Computed values

We ran r²SCAN on GdFe4P12 in Im-3 and found that its unscreened plasma energy of free electrons is 1.45 eV, its lowest plasmon is 21.37 eV, its sunlight absorbed by an opaque piece is 57 %, its daylight through a 10 nm film is 24 % and its mean interband ε2 from 800 to 2500 nm is 5.0.
We ran r²SCAN on TiRhIrGa in F4̄3m and found that its unscreened plasma energy of free electrons is 3.02 eV, its lowest plasmon is 15.46 eV, its sunlight absorbed by an opaque piece is 51 %, its daylight through a 10 nm film is 21 % and its mean interband ε2 from 800 to 2500 nm is 23.
We ran r²SCAN on Nb₄WRh in P2/m and found that its unscreened plasma energy of free electrons is 4.08 eV, its least unscreened plasma energy over polarisations is 3.77 eV, its lowest plasmon is 12.26 eV, its plasmonic quality −ε1/ε2 at 633 nm is 0.43, its sunlight absorbed by an opaque piece is 32 % and its daylight through a 10 nm film is 16 %.
When La₄NiZn in F4̄3m is calculated with r²SCAN, the unscreened plasma energy of free electrons is 1.43 eV, the lowest plasmon is 10.12 eV, the plasmonic quality −ε1/ε2 at 633 nm is 0.67, the sunlight absorbed by an opaque piece is 32 %, the daylight through a 10 nm film is 22 % and the mean interband ε2 from 800 to 2500 nm is 63.
When ZrCrAs in P-62m is calculated with r²SCAN, the unscreened plasma energy of free electrons is 1.88 eV, the least unscreened plasma energy over polarisations is 1.42 eV, the lowest plasmon is 19.22 eV, the sunlight absorbed by an opaque piece is 47 %, the daylight through a 10 nm film is 19 % and the width of hyperbolic range is 0.00 eV.
When ScZrRuAg in P4mm is calculated with r²SCAN, the unscreened plasma energy of free electrons is 4.46 eV, the least unscreened plasma energy over polarisations is 4.37 eV, the lowest plasmon is 12.10 eV, the sunlight absorbed by an opaque piece is 46 %, the daylight through a 10 nm film is 28 % and the width of hyperbolic range is 0.00 eV.
When Sr₂PtAg₃Sn₄ in P4̄m2 is calculated with r²SCAN, the unscreened plasma energy of free electrons is 5.11 eV, the least unscreened plasma energy over polarisations is 3.03 eV, the lowest plasmon is 11.40 eV, the plasmonic quality −ε1/ε2 at 633 nm is 0.82, the sunlight absorbed by an opaque piece is 36 % and the daylight through a 10 nm film is 47 %.
When ScPd₆Ag in P4/mmm is calculated with r²SCAN, the unscreened plasma energy of free electrons is 4.71 eV, the least unscreened plasma energy over polarisations is 4.34 eV, the lowest plasmon is 8.50 eV, the sunlight absorbed by an opaque piece is 38 %, the daylight through a 10 nm film is 19 % and the width of hyperbolic range is 0.00 eV.